At the SevenNet-0 (machine-learned potential) level, orthorhombic Ge6 Nb1 V2 (space group C222, No. 21) (-0.75% (010) biaxial strain) shows a strain energy E$_{s}$ of 1.260 meV/atom and an avg. in-plane stress (+ = tension) of -1.743 GPa. According to DFT-LDA, monoclinic ordered Cd$_{0.25}$Hg$_{0.75}$O (space group Pm, No. 6) (+1% (010) biaxial strain) has a strain energy E$_{s}$ of 1.335 meV/atom and an avg. in-plane stress (+ = tension) of 1.393 GPa. At the r2SCAN+D3(BJ) level, monoclinic hafnium trisulphide (HfS$_{3}$) (space group P2$_{1}$/m, No. 11) (+2% axial strain in the [100] direction) shows a strain energy E$_{s}$ of 2.655 meV/atom and a stress along the uniaxial loading direction (positive for tension) of 2.012 GPa. At the r2SCAN meta-GGA level, rhombohedral zinc(II) sulfide (ZnS) (space group R3m, No. 160) (+4.5% (0001) biaxial strain) shows a strain energy E$_{s}$ of 36.69 meV/atom and an avg. in-plane stress (+ = tension) of 6.245 GPa. According to PET-MAD-S 1.6 (machine-learned potential), cubic trisodium antimonide (+1.5% (001) biaxial strain) has a strain energy E$_{s}$ of 0.442 meV/atom and an avg. in-plane stress (+ = tension) of 0.196 GPa. According to r2SCAN+rVV10, rhombohedral ordered K$_{0.5}$Na$_{0.5}$PbBr$_{3}$ (space group R3, No. 146) (+0.8% axial strain in the [1-100] direction) has a strain energy E$_{s}$ of 0.079 meV/atom and a stress along the uniaxial loading direction (positive for tension) of 0.092 GPa. At the MACE-MPA-0 (machine-learned potential) level, hexagonal lead(II) telluride (PbTe) (space group P6$_{3}$/mmc, No. 194) (ε$_{biax}$ = +2.4% in the (11-20) plane, all other strains zero) shows a strain energy E$_{s}$ of 10.70 meV/atom and an avg. in-plane stress (+ = tension) of 1.882 GPa. At the MACE-MPA-0 (machine-learned potential) level, GeSiC2 (space group P-4m2) (+3% biaxial strain in the (001) plane, other dimensions held) shows a strain energy E$_{s}$ of 24.90 meV/atom and an avg. in-plane stress (+ = tension) of 10.87 GPa. At the rev-vdW-DF2 level, PtS2 (space group R-3m) (-3.6% biaxial strain in the (0001) plane) shows a strain energy E$_{s}$ of 32.51 meV/atom and an avg. in-plane stress (+ = tension) of -7.429 GPa. At the SevenNet-l3i5 (machine-learned potential) level, tetragonal ordered Cd$_{0.5}$Zn$_{0.5}$Se (space group P-4m2, No. 115) (+2% (001) biaxial strain) shows a strain energy E$_{s}$ of 3.150 meV/atom and an avg. in-plane stress (+ = tension) of 0.940 GPa. According to GGA-PBEsol, monoclinic ordered In$_{0.75}$Ga$_{0.25}$Se$_{0.25}$S$_{0.75}$ (space group Pm, No. 6) (-2% (001) biaxial strain) (remark: doubtful: it relaxed to a cell whose proportions differ from the given one's by over 8%) has a strain energy E$_{s}$ of 3.772 meV/atom and an avg. in-plane stress (+ = tension) of -1.368 GPa. At the r2SCAN meta-GGA level, tetragonal Al1 Ga2 N3 (space group I-4m2, No. 119) (-2.25% (110) biaxial strain) shows a strain energy E$_{s}$ of 10.71 meV/atom and an avg. in-plane stress (+ = tension) of -6.904 GPa. According to vdW-DF3-opt1, trigonal C1 I2 Sc2 (space group P-3m1, No. 164) (-0.5% (0001) biaxial strain) has a strain energy E$_{s}$ of 0.652 meV/atom and an avg. in-plane stress (+ = tension) of -0.741 GPa. According to PET-OMAD-S (machine-learned potential), tetragonal Bi1 In2 Pd4 Sb1 Zr4 (space group I-4, No. 82) (+0.5% (001) biaxial strain) has a strain energy E$_{s}$ of 0.586 meV/atom and an avg. in-plane stress (+ = tension) of 0.884 GPa.